Simulation summary

PBEsol+DMFT gives cubic CoHfNiZn [#216] a linear specific heat coefficient γ of 9.676 mJ/(mol K²).

harmonic phonons in HSE06 (with PBEsol+U's Born charges) gives alpha-Cu3V2O8 [P-1] a phonon entropy at 298 K calculated with the HSE06 hybrid functional of 259 J/(mol K), a heat capacity at 298 K in the harmonic approximation (HSE06) of 238 J/(mol K), an upper-to-lower edge frequency ratio of the lowest phonon band gap (HSE06, 1 if no gap) of 1.02, a highest Γ-point phonon frequency without LO-TO splitting (HSE06) of 941 cm-1, a minimum phonon frequency ω_min from the HSE06 hybrid functional (negative if imaginary, otherwise 0) of 0 cm-1 and a wavenumber of the lowest-lying q = 0 optical phonon at the HSE06 level (negative for an unstable mode) of 83 cm-1.